DFT results

- Y6Ge2SbSe3 (C2/m): r²SCAN+rVV10 energy above hull (E_hull) 22 meV/atom, cohesive energy E_c 5.44 eV per atom, electronic density of states at the Fermi level N(E_F) 0.18 per eV per atom, band-structure Sommerfeld coefficient γ_band 5.0 mJ/(mol K²), crystal density 5.64 g/cm3, formation energy per atom including spin-orbit coupling -1.688 eV per atom
- PtAu (R-3m): r2SCAN energy above hull (E_hull) 24 meV/atom, cohesive energy E_c 4.53 eV per atom, electronic density of states at the Fermi level N(E_F) 0.47 per eV per atom, band-structure Sommerfeld coefficient γ_band 2.22 mJ/(mol K²), crystal density 19.96 g/cm3, formation energy per atom including spin-orbit coupling 0.018 eV per atom
- RhCo3Ag3Cu (P-4m2), -2.25% (110) biaxial strain: PBEsol+DMFT Sommerfeld coefficient γ 181.12 mJ/(mol K²)
- YMgCo2Ni2 (Imm2): r2SCAN energy above hull (E_hull) 29 meV/atom, cohesive energy E_c 4.29 eV per atom, electronic density of states at the Fermi level N(E_F) 0.43 per eV per atom, band-structure Sommerfeld coefficient γ_band 6.06 mJ/(mol K²), crystal density 6.74 g/cm3
- La12Ga3N4 (Im-3m): r²SCAN+rVV10 energy above hull (E_hull) 80 meV/atom, cohesive energy E_c 5.02 eV per atom, electronic density of states at the Fermi level N(E_F) 0.55 per eV per atom, band-structure Sommerfeld coefficient γ_band 24.3 mJ/(mol K²), crystal density 6.21 g/cm3
- Ni4Cu2Al (P2_1/m): r2SCAN energy above hull (E_hull) 75 meV/atom, cohesive energy E_c 4.45 eV per atom, electronic density of states at the Fermi level N(E_F) 0.73 per eV per atom, band-structure Sommerfeld coefficient γ_band 12.11 mJ/(mol K²), crystal density 8.36 g/cm3
- AgIn4Sn (Fddd): r2SCAN energy above hull (E_hull) 92 meV/atom, cohesive energy E_c 2.56 eV per atom, electronic density of states at the Fermi level N(E_F) 0.43 per eV per atom, band-structure Sommerfeld coefficient γ_band 6.06 mJ/(mol K²), crystal density 7.60 g/cm3, formation energy per atom including spin-orbit coupling 0.060 eV per atom
- ZrRhPdZn (F-43m): r2SCAN energy above hull (E_hull) 56 meV/atom, cohesive energy E_c 4.89 eV per atom, electronic density of states at the Fermi level N(E_F) 0.63 per eV per atom, band-structure Sommerfeld coefficient γ_band 5.92 mJ/(mol K²), crystal density 9.60 g/cm3
- Ti2Pt (C2/m): PBEsol+DMFT Sommerfeld coefficient γ 4.392 mJ/(mol K²)
- Pd3PtTe (C2/m): r2SCAN energy above hull (E_hull) 81 meV/atom, cohesive energy E_c 4.19 eV per atom, electronic density of states at the Fermi level N(E_F) 0.57 per eV per atom, band-structure Sommerfeld coefficient γ_band 6.70 mJ/(mol K²), crystal density 12.88 g/cm3, formation energy per atom including spin-orbit coupling -0.121 eV per atom
- Mn3FeNiSi5 (P2_12_12_1), double counting: fixed, bands: pbesol, kelvin: 600: PBEsol+DMFT at 600 K with a fixed double counting magnetic-ion share of the DMFT DOS at the gap edge where that share is smaller (0 if gapless or if a wide band sets the gap) 0.00 %, electronic heat capacity coefficient by DMFT 49 mJ/(mol K²)
- ZrRh3B (Pm-3m): r2SCAN phonon entropy S_ph(50 K) 14.0 J/(mol K), phonon entropy S_ph(100 K) 52.0 J/(mol K), phonon entropy S_ph(200 K) 111.0 J/(mol K), phonon entropy S_ph(298 K) 152.5 J/(mol K), phonon entropy S_ph(600 K) 232.5 J/(mol K), phonon entropy S_ph(1000 K) 294.5 J/(mol K)
- ZrCoBi (F-43m): r2SCAN phonon entropy S_ph(50 K) 9.6 J/(mol K), phonon entropy S_ph(100 K) 33.3 J/(mol K), phonon entropy S_ph(200 K) 73.5 J/(mol K), phonon entropy S_ph(298 K) 101.1 J/(mol K), phonon entropy S_ph(600 K) 151.8 J/(mol K), phonon entropy S_ph(1000 K) 189.6 J/(mol K)
- stannite Cu2HgGeTe4 (I-42m): PET-OMAD-S (machine-learned potential) lowest zone-centre optic mode frequency (negative when imaginary) 31.78 cm⁻¹, linear CTE α_avg (300 K) 6.441 10⁻⁶/K, Grüneisen constant γ at 300 K 0.698, Cp (300 K) 193.92 J/(mol K), third-law entropy at 298.15 K 357.76 J/(mol K)
- InGa2Al2P5 (Imm2): PET-OMAD-S (machine-learned potential) lowest zone-centre optic mode frequency (negative when imaginary) 60.90 cm⁻¹, linear CTE α_avg (300 K) 3.672 10⁻⁶/K, Grüneisen constant γ at 300 K 0.502, Cp (300 K) 216.5 J/(mol K), third-law entropy at 298.15 K 264.7 J/(mol K)
- La3Ga2Si2 (C2/m): r2SCAN energy above hull (E_hull) 48 meV/atom, cohesive energy E_c 4.59 eV per atom, electronic density of states at the Fermi level N(E_F) 0.42 per eV per atom, band-structure Sommerfeld coefficient γ_band 6.93 mJ/(mol K²), crystal density 5.86 g/cm3
- Ti4Si3Ge (Cmmm): PBEsol+DMFT Sommerfeld coefficient γ 11.648 mJ/(mol K²)
- MgCo2Ge2 (I4/mmm): r2SCAN energy above hull (E_hull) 84 meV/atom, cohesive energy E_c 3.87 eV per atom, electronic density of states at the Fermi level N(E_F) 0.38 per eV per atom, band-structure Sommerfeld coefficient γ_band 4.50 mJ/(mol K²), crystal density 6.49 g/cm3
- Zr3Ru2Pt (P4/mmm): r2SCAN energy above hull (E_hull) 100 meV/atom, cohesive energy E_c 6.67 eV per atom, electronic density of states at the Fermi level N(E_F) 0.64 per eV per atom, band-structure Sommerfeld coefficient γ_band 9.00 mJ/(mol K²), crystal density 10.45 g/cm3, formation energy per atom including spin-orbit coupling -0.775 eV per atom
- Cs3AlTe3 (P2_1/c): r²SCAN+rVV10 phonon entropy S_ph(50 K) 100.8 J/(mol K), phonon entropy S_ph(100 K) 191.1 J/(mol K), phonon entropy S_ph(200 K) 298.9 J/(mol K), phonon entropy S_ph(298 K) 365.4 J/(mol K), phonon entropy S_ph(600 K) 485.8 J/(mol K), phonon entropy S_ph(1000 K) 574.7 J/(mol K)
- VRh3 (Pm-3m), -0.75% uniaxial strain along [111]: PBEsol+DMFT Sommerfeld coefficient γ 6.400 mJ/(mol K²)
- Ba2ZnTeO6 (Fm-3m): harmonic phonons in HSE06 (as a correction to r²SCAN's) phonon entropy at 298 K calculated with the HSE06 hybrid functional 239 J/(mol K), HSE06 harmonic constant-volume heat capacity C_V at 298 K 203 J/(mol K), ω_upper/ω_lower of the lowest phonon gap (HSE06, 1 if none) 1.07, highest Γ-point phonon frequency without LO-TO splitting (HSE06) 732 cm⁻¹, minimum phonon frequency ω_min from the HSE06 hybrid functional (negative if imaginary, otherwise 0) 0 cm⁻¹, lowest HSE06 optical phonon frequency at Γ (negative if imaginary) 120 cm⁻¹
- Y2CuIn (Fm-3m): PBEsol lowest zone-centre optic mode frequency (negative when imaginary) 41.73 cm⁻¹, linear CTE α_avg (300 K) 16.02 10⁻⁶/K, Cp (300 K) 102.36 J/(mol K), third-law entropy at 298.15 K 189.64 J/(mol K)
- Dy4Rh7Ge6 (Im-3m): r2SCAN phonon entropy S_ph(50 K) 56 J/(mol K), phonon entropy S_ph(100 K) 199 J/(mol K), phonon entropy S_ph(200 K) 434 J/(mol K), phonon entropy S_ph(298 K) 590 J/(mol K), phonon entropy S_ph(600 K) 877 J/(mol K), phonon entropy S_ph(1000 K) 1093 J/(mol K)
- BaAs2O6 (C2/c): r2SCAN phonon entropy S_ph(50 K) 16.2 J/(mol K), phonon entropy S_ph(100 K) 51.3 J/(mol K), phonon entropy S_ph(200 K) 118.8 J/(mol K), phonon entropy S_ph(298 K) 177.3 J/(mol K), phonon entropy S_ph(600 K) 306.0 J/(mol K), phonon entropy S_ph(1000 K) 414.0 J/(mol K)
- Ta4W3Mn (P4/mmm): r2SCAN energy above hull (E_hull) 37 meV/atom, cohesive energy E_c 7.45 eV per atom, electronic density of states at the Fermi level N(E_F) 0.51 per eV per atom, band-structure Sommerfeld coefficient γ_band 9.68 mJ/(mol K²), crystal density 17.04 g/cm3, formation energy per atom including spin-orbit coupling -0.078 eV per atom
- Sr2IO6 (P4/mnc): r2SCAN energy above hull (E_hull) 139 meV/atom, cohesive energy E_c 4.08 eV per atom, electronic density of states at the Fermi level N(E_F) 0.12 per eV per atom, band-structure Sommerfeld coefficient γ_band 2.43 mJ/(mol K²), crystal density 4.95 g/cm3, formation energy per atom including spin-orbit coupling -1.641 eV per atom
- epsilon-TiO: PBEsol+DMFT Sommerfeld coefficient γ 0.522 mJ/(mol K²)
- La2PtAl3 (P6_3/mmc): r2SCAN energy above hull (E_hull) 32 meV/atom, cohesive energy E_c 4.86 eV per atom, electronic density of states at the Fermi level N(E_F) 0.63 per eV per atom, band-structure Sommerfeld coefficient γ_band 8.94 mJ/(mol K²), crystal density 7.19 g/cm3, formation energy per atom including spin-orbit coupling -0.798 eV per atom
- Mn2TiGa (P4/mmm): r2SCAN energy above hull (E_hull) 10 meV/atom, cohesive energy E_c 3.77 eV per atom, electronic density of states at the Fermi level N(E_F) 0.41 per eV per atom, band-structure Sommerfeld coefficient γ_band 3.88 mJ/(mol K²), crystal density 6.95 g/cm3
- MgSnO3 (R3c): a learned potential, harmonic, at constant volume, without any electrons' part, on a structure that the potential relaxed and DFT didn't MLIP harmonic C_V(298 K) 91.0 J/(mol K)
- Y2Pt5Ga (I4mm): r2SCAN energy above hull (E_hull) 106 meV/atom, cohesive energy E_c 5.95 eV per atom, electronic density of states at the Fermi level N(E_F) 0.28 per eV per atom, band-structure Sommerfeld coefficient γ_band 5.36 mJ/(mol K²), crystal density 14.19 g/cm3, formation energy per atom including spin-orbit coupling -0.977 eV per atom